Simulation summary

Formula; Symmetry; System; Functional; Remark; Result
Na3FeIn2O6 (sodium iron indium oxide); C2/m; -; r2SCAN+U; -; "n(O 2p) per atom summed over filled states 5.1; occupied O 2p band centre relative to the VBM -1.97 eV"
half-Heusler TiNiGe; F-43m; -; r2SCAN+rVV10; -; formation energy -0.76 eV atom⁻¹
Ca-Ir-Zn-Ga compound Ca2Ir3ZnGa4; P-4m2; -; r2SCAN meta-GGA; -; "optical reflectivity R at 450 nm 54 %; optical reflectivity R at 550 nm 59 %; optical reflectivity R at 633 nm 65 %; optical reflectivity R at 650 nm 67 %"
Sr-Tl compound Sr3Tl5; Cmcm; (001) facet, outermost layer SrTl3, subsurface Tl; r2SCAN meta-GGA; -; work function 3.40 eV
ZrSnO4; I41/a; -; HSE06 hybrid DFT; -; theoretical band gap 5.04 eV
Li2Ni3F8 (lithium nickel fluoride); C2/m; -; r2SCAN meta-GGA; -; average volume per atom 11.1 Å^3/atom
APP-II (NH4PO3); -; -; r2SCAN+rVV10; -; "conduction-band density-of-states effective mass 0.51 m_0; effective density of states in the conduction band at 300 K 9.1e+18 per cm³; energy separation between the two lowest conduction bands 1.21 eV; effective mass of a hole (m*h) 15 m_0; mh* (DOS) 14 m_0; 300 K effective density of valence-band states NV 1.4e+21 per cm³"
Ba3FeTa2O9 (barium iron tantalum oxide); C2/m; -; HSE06 hybrid DFT; -; theoretical band gap 2.39 eV
AgPbOBr; P4/nmm; -; r2SCAN+rVV10; -; "principal EFG component Vzz at the Ag site 1.67 ×10²¹ V/m²; asymmetry parameter of the electric field gradient at Ag 0.00; principal EFG component Vzz at the Pb site -28.9 ×10²¹ V/m²; asymmetry parameter of the electric field gradient at Pb 0.00; principal EFG component Vzz at the O site 1.03 ×10²¹ V/m²; asymmetry parameter of the electric field gradient at O 0.00"
La2CoGe; P21/m; -; r2SCAN + SOC; -; "magneto-crystalline anisotropy energy density K_MCA 0.68 MJ/m³; MCA energy 0.44 meV per magnetic atom"
La2NiCu3Si4 (lanthanum nickel copper silicide); P-4m2; -; r2SCAN meta-GGA; -; incompressibility 118 GPa
film of Ta2N(10-10) on Mo5Si3(101); -; -; r2SCAN+rVV10; -; "work of interfacial separation 4.91 J m-2; shortest distance across the interface 2.09 Å; contact potential difference -0.04 eV"
V-Cr-Ir compound V4CrIr5; P4/mmm; -; HSE06 hybrid DFT; doubtful: it includes the strain energy of another functional's geometry; formation energy -0.38 eV atom⁻¹
CaAlSiN3; P21; at 300 K; r2SCAN meta-GGA; -; "κL along a in a single 100 nm grain 8.0 W/m·K; grain-interior phonon thermal conductivity parallel to b at 100 nm grain size 11 W/m·K; c-axis κph within one 100 nm crystallite 8.8 W/m·K"
Au-Al compound AuAl; P-6m2; -; HSE12s; without LO-TO splitting; ω_max(Γ) 229 cm^-1
α-GeTe; R3m; interstitial Mn; r2SCAN+rVV10 with HSE06 band edges; further charges may be stable; "zero-phonon transition energy for electron capture by the q = +2 defect 0.41 eV; reorganisation energy λ for electron capture by a centre of charge +2 0.13 eV; ⟨ħω⟩ (e⁻ capture, initial q = +2) 12 meV; Eem (radiative e⁻ capture, initial charge +2) 0.27 eV"
hexagonal tungsten disilicide; -; As on the Si site, 5.56% As; DFT (PBEsol); -; theoretical energy gap between occupied and unoccupied states 0.000 eV
Sc-Hf-Pd compound ScHf2Pd3; P4/mmm; -; r2SCAN meta-GGA; -; formation energy -0.70 eV atom⁻¹
Na3Ce2NpS6 (sodium cerium neptunium sulfide); C2/m; -; r2SCAN meta-GGA; -; "conduction-band density-of-states effective mass 1.2 m_0; effective density of states in the conduction band at 300 K 3.2e+19 per cm³; spacing of the two lowest conduction bands in the spin channel of the CBM 0.10 eV; energy of the opposite-spin conduction band minimum above the CBM 0.33 eV; mh* (DOS) 17 m_0; 300 K effective density of valence-band states NV 1.7e+21 per cm³"
ordered Mg0.5Zn0.5TiPt2; R-3m; -; r2SCAN meta-GGA; elastically unstable; density 13.1 g/cm3
Y-Al compound Y3Al; Pm-3m; (311) facet, 8.5 Å film; HSE12s; -; work function 3.14 eV
Mn2Fe(PO4)3; C2/c; -; r2SCAN+U shifted to the HSE06 gap; -; "static refractive index n(0) 1.94; high-frequency relative permittivity 3.76; refractive index at 589 nm 2.14; double refraction at long wavelengths 0.120; birefringence at 589 nm 0.171; direct absorption edge (α = 1 μm⁻¹) 2.29 eV"
Nb3Se2 (niobium selenide); I4/mmm; -; optB86b-vdW; -; "density 7.45 g/cm3; energy above the convex hull of competing phases 24 meV atom⁻¹; electronic DOS g(EF) 0.40 per eV per atom"
Ba-Mg-Zn compound BaMg11Zn; P-1; neutral Zn antisite on the Mg site (next to 2 Ba, 9 Mg and 1 Zn), 26-atom cell; HSE06 hybrid DFT; -; average DOS within approximately ±0.4 eV of the Fermi level 0.390 states/eV per atom